DFT results

formula & symmetry & theory & result \\
\hline
In$_2$AlClF$_4$ & No. 3 & r2SCAN+rVV10 & volume of the unit cell 136.6 Å³; number of formula units Z 1 \\
In3GaSe3S & P3m1 & MACE-MPA-0+D3(BJ) (machine-learned potential) & volume of the unit cell 225.7 Å³; number of formula units Z 1; volume per atom 28.21 Å³ \\
In$_4$AlN$_5$ & No. 160 & r2SCAN & volume of the unit cell (hexagonal axes) 436.3 Å³; number of formula units Z 3; volume per atom 14.54 Å³ \\
Y$_6$ScMg$_{22}$ & No. 160 & r2SCAN & volume of the unit cell (hexagonal axes) 2177 Å³; number of formula units Z 3; volume per atom 25.02 Å³ \\
wurtzite InN & P63mc & r2SCAN & volume of the unit cell (Z = 2) 62.36 Å³ \\
Pt$_6$Al$_3$Ge$_2$Si & No. 4 & r2SCAN & volume of the unit cell (Z = 2) 379.0 Å³ \\
In$_2$AsSb & No. 156 & optB88-vdW & volume of the unit cell 133.8 Å³; number of formula units Z 1 \\
Ti$_6$Rh$_7$Al$_{16}$ & No. 225 & r2SCAN & volume of the unit cell 1747 Å³; number of formula units Z 4 \\
Hf$_4$CN$_3$ & No. 47 & PBEsol & volume of the unit cell 92.95 Å³; number of atoms in the cell 8 \\
TiTaIr2 & P4/mmm & PBEsol & volume of the unit cell (4 atoms) 60.36 Å³ \\
CsCu$_6$O$_8$ & No. 65 & r2SCAN & volume of the unit cell 441.6 Å³; number of formula units Z 2; volume per atom 14.72 Å³ \\
Na$_3$Gd$_3$GaAs$_4$ & No. 186 & PBE+U & volume of the unit cell 547.8 Å³; number of formula units Z 2 \\